DFT results

Formula  Space group  System  Functional  Remark  Result
Na3YIn2O6  C2/m  -  HSE06  -  computed smallest direct gap 4.26 eV; computed band gap including spin-orbit coupling 4.05 eV
Ca₆AlSb₂  P-62m, No. 189  -  r²SCAN+rVV10  -  net spin moment with SOC 0.97 μB per formula unit
Ca₂Au₅Sn  I4mm, No. 107  -  r2SCAN  -  interband ε_2 at 0.5 eV 68; interband ε_2 at 0.75 eV 42; interband ε_2 at 1 eV 33; interband ε_2 at 1.25 eV 25; interband ε_2 at 1.5 eV 22; interband ε_2 at 2 eV 15
C12H14CoN4O5Se2  P-1  -  r²SCAN+rVV10  -  bulk modulus divided by modulus of rigidity 3.02; compressional wave velocity 3.68 km s⁻¹; S-wave velocity V_S 1.76 km s⁻¹; average sound velocity 1.98 km s⁻¹; Debye temperature T_D 268 K; lower limit of lattice thermal conductivity 0.83 W/(m·K)
amorphous Al61La27Nb12 oxide  -  -  r²SCAN+rVV10  a learned potential made the glass  specific heat capacity in the harmonic approximation at 500 K 0.620 J g⁻¹ K⁻¹; specific heat capacity in the harmonic approximation at 600 K 0.646 J g⁻¹ K⁻¹
Mn2Fe2Ni3  R3m  -  PET-OMat-S (machine-learned potential)  -  elastic stiffness constant C44 85.82 GPa; Poisson's ratio (Voigt–Reuss–Hill average) 0.211; polycrystalline longitudinal sound velocity 5.388 km s⁻¹; polycrystalline transverse sound velocity 3.260 km s⁻¹; elastic Debye temperature θ_D 487.3 K
ZrTiS₄Br₄  C2, No. 5  -  rev-vdW-DF2  -  V/N 25.3 Å3/atom
MgInGaTe₄  I-4, No. 82  valence-band holes  HSE06+SOC  -  (PF/τ)_max (300 K) 6.5 ×10¹⁰ W/(m K² s); (PF/τ)_max (600 K) 19 ×10¹⁰ W/(m K² s); (PF/τ)_max (900 K) 35 ×10¹⁰ W/(m K² s)
C₁₀H₂₄CdCl₂N₄S₂  P-1, No. 2  -  r²SCAN+rVV10  -  effective electron mass at 17° to the a direction 1.4 m_e; m_e* at 6° from b 6.4 m_e
Ga₂Al₄N₅P  P3m1, No. 156  -  PBEsol  -  V/N 12.0 Å3/atom
In₃AlN₃As  Pm, No. 6  -  PET-MAD-S 1.6 (machine-learned potential)  -  frequency of the lowest Γ-point optical mode (negative values denote imaginary frequencies) 63.73 cm-1
film of largely disordered LuW on amorphous HfO₂, interfacial oxygen 7 nm⁻²  -  -  r²SCAN with HSE06 band edges  a learned potential made the glass; doubtful  barrier height Φ_Bp 4.599 eV
Mg₈Pt₆Sb  R-3, No. 148  -  r2SCAN  -  interband ε_2 at 3 eV 8.8; interband ε_2 at 5 eV 4.5
L12 Cu3Al  Pm-3m  dilute V solute  r2SCAN  it replaces Cu  E_sol at the solubility limit 0.83 eV; volume change 3.5 Å³ per solute atom; magnetic moment of the solute atom 1.4 Bohr magnetons
Bi(HSeO₃)(SeO₃)  Cc, No. 9  F at the O position (FO), site 4a: 0.22 0.33 0.62  r²SCAN+rVV10 with HSE06 band edges  further charges may be stable  zero-phonon transition energy for hole capture by the q = -1 defect 2.55 eV; relaxation energy for hole capture in charge state -1 1.24 eV; average phonon energy for hole capture in charge state -1 51 meV; classical nonradiative hole-trapping barrier (defect charge -1 before capture) 0.34 eV; PL band maximum ħω_max for radiative capture of a VBM hole in charge state -1 1.30 eV; full width at half maximum of the emission band at 300 K for hole capture at charge -1 0.68 eV
β-Si₃N₄  -  C at the Si position (CSi)  r²SCAN with HSE06 band edges  -  full width at half maximum of the emission band at 300 K for hole capture at charge -1 0.78 eV